formula; space group; theory; energy of formation [eV/atom]
KBaHg2Pb2; P-6m2, no. 187; GGA-PBE; -0.34
(C4H8O2)(Cl2); C2/m, no. 12; HSE06+D3; -0.34